formula, symmetry, system, functional, result
Li2HfO3, C2/c, -, DFT (r2SCAN), bulk modulus 115 GPa
O10Sn2Ti3, No. 35, -, DFT (r2SCAN), "electronic permittivity 5.60; lowest optical vibration at Γ -73 cm⁻¹; highest vibration at Γ, with the longitudinal shift 791 cm⁻¹"
TaV2C, P63/mmc, (0001) surface, DFT (r2SCAN), surface energy 2.61 J/m2
CdSO4·H2O, No. 14, at T = 300 K, DFT (r2SCAN), frequency below which heat is carried in 100 nm grains (50%) 41 cm-1
Ag2Al2STe3, No. 5, -, r2SCAN+rVV10, energy above hull 37 meV/atom; cohesive energy 3.55 eV/atom; density 5.14 g/cm³; formation energy with spin-orbit coupling -0.493 eV/atom
La4SeSnTe2, No. 10, -, r2SCAN+rVV10, interband ε2 (3 eV) 6.0; interband ε2 (5 eV) 8.6
CaHgSn, P63mc, -, DFT (r2SCAN), net magnetic moment 0.00 μB/atom
Ba2MnO6Pt, No. 164, -, r2SCAN+U, Curie Weiss temperature -26 K
AuBa6PtRh, No. 163, -, DFT (r2SCAN), shear modulus 9.2 GPa; Young's modulus 23.9 GPa; Poisson ratio 0.30; density 5.48 g/cm³; hydrostatic bulk modulus 20.2 GPa; universal anisotropy index 0.06
IrLiMg2, No. 225, -, DFT (r2SCAN), states at the Fermi level per eV per atom of its element (Ir 5d) 0.36
NH4F, P-43m, -, r2SCAN+rVV10, gap slope with pressure 136 meV/GPa; calculated gap slope with log volume -7.74 eV; calculated least direct gap slope with log volume -7.74 eV; hydrostatic bulk modulus 56.9 GPa
AtBr7Pb4, No. 156, -, r2SCAN+rVV10, mean Bader charge (Pb) 1.15 e; mean Bader charge (At) -0.41 e; mean Bader charge (Br) -0.60 e
yttrium scandate, No. 74, valence-band holes, r2SCAN + spin-orbit coupling, Seebeck coefficient at 900 K (doping 1e+18 per cm³) 707 μV/K; Seebeck coefficient at 900 K (doping 1e+19 per cm³) 509 μV/K; Seebeck coefficient at 900 K (doping 1e+20 per cm³) 315 μV/K; Seebeck coefficient at 900 K (doping 1e+21 per cm³) 151 μV/K
O9Pb2V3, No. 9, -, r2SCAN+U shifted to the HSE06 gap, onset of direct absorption at 1 per μm 3.69 eV; calculated onset above band gap 0.73 eV; onset of direct absorption at 10 per μm 4.25 eV; direct absorption at 589 nm 0.00 per μm; efficiency of an ideal solar cell 0.5 μm thick by direct absorption 1.4 %
Li3PuTe6Y2, No. 12, -, r2SCAN+rVV10, formation energy -1.46 eV/atom
Al2Mg3Zn4, No. 12, -, DFT (r2SCAN), bulk modulus 63 GPa
Au4Ca5Ga, No. 123, -, DFT (r2SCAN), width of hyperbolic range 0.00 eV; mean interband ε2 from 800 to 2500 nm 19
MgInSn6, P4/mmm, -, DFT (r2SCAN), quadrupole coupling size (In) 121 MHz; highest NQR line (In) 20.2 MHz
Pb2O3, P21/c, "+3% uniaxial strain along [100], other dimensions held", DFT (PBEsol), lowest optical phonon at the zone centre (negative if imaginary) 35.47 cm⁻¹
BiNO5Sr, No. 8, -, DFT (r2SCAN), nearest neighbours (N–O) 1.25 Å; nearest neighbours (Bi–O) 2.18 Å; nearest neighbours (Sr–O) 2.48 Å
Y3RuGa3Sn2, P-62m, -, DFT (r2SCAN), shear modulus 46.0 GPa; Young's modulus 115 GPa; Poisson ratio 0.25; density 6.85 g/cm³; hydrostatic bulk modulus 76.5 GPa; universal anisotropy index 0.68
Ca3Cu2Sn3, No. 63, -, DFT (r2SCAN), "electrons per atom (filled shells, Cu 3d) 9.8; band centre from the Fermi level (filled shells, Cu 3d) -3.00 eV; electrons per atom (filled shells, Sn 5s) 1.6; band centre from the Fermi level (filled shells, Sn 5s) -7.23 eV; electrons per atom (filled shells, Sn 5p) 3.7; band centre from the Fermi level (filled shells, Sn 5p) -2.06 eV"
GeSnSr, No. 156, -, DFT (r2SCAN), states at the Fermi level per eV per atom of its element (Sr 4d) 0.032; states at the Fermi level per eV per atom of its element (Sn 5s) 0.020; states at the Fermi level per eV per atom of its element (Sn 5p) 0.032; states at the Fermi level per eV per atom of its element (Ge 4s) 0.017; states at the Fermi level per eV per atom of its element (Ge 4p) 0.050
Li5NaSn4, No. 160, electron carriers, HSE06 + spin-orbit coupling, Seebeck coefficient at 300 K (doping 1e+18 per cm³) -9 μV/K; Seebeck coefficient at 300 K (doping 1e+19 per cm³) -9 μV/K; Seebeck coefficient at 300 K (doping 1e+20 per cm³) -9 μV/K
Np2O9Rb3Sr, No. 164, -, hybrid DFT (HSE06), calculated band gap 2.38 eV
Fe2NiSe4, No. 8, -, hybrid DFT (HSE06), calculated band gap 0.21 eV
NbScSi4Zr4, No. 83, -, HISS+SOC, calculated band gap 0.00 eV
F2InLiO, No. 62, -, r2SCAN+rVV10, shear modulus 30 GPa; Young's modulus 79 GPa
SrMg2In2, I4/mmm, -, DFT (PBEsol), lowest optical phonon at the zone centre (negative if imaginary) 59.23 cm⁻¹
GeMnZn(001) slab, No. 129, -, DFT (r2SCAN), work function 4.60 eV
Sc3Ni8Ir, R3m, -, DFT (r2SCAN), nearest neighbours (Ni–Ni) 2.36 Å; nearest neighbours (Sc–Ni) 2.68 Å; nearest neighbours (Ni–Ir) 2.70 Å
YNi2SbO6, R3, at 300 K, r2SCAN+U, median free path (heat carriers) 72 nm; median speed (heat carriers) 3.3 km/s; median lifetime (heat carriers) 17 ps